DFT results

compound & symmetry & method & volume [Å³/atom] \\
\hline
Lu3Tm5O12 & R-3, #148 & DFT (r2SCAN) & 14.0 \\